Computed values

Crystal, Space group, Functional, Unscreened plasma frequency [eV], "vF,rms [×10⁵ m/s]", ρλ [×10⁻¹⁶ Ω m²], min. plasma freq. [eV], Largest principal value of ωp [eV], ρλ along the most favorable axis [×10⁻¹⁶ Ω m²]
thorium digermanide, Cmcm, r2SCAN, 3.32, 5.28, 25.9, 2.05, 3.99, 18.1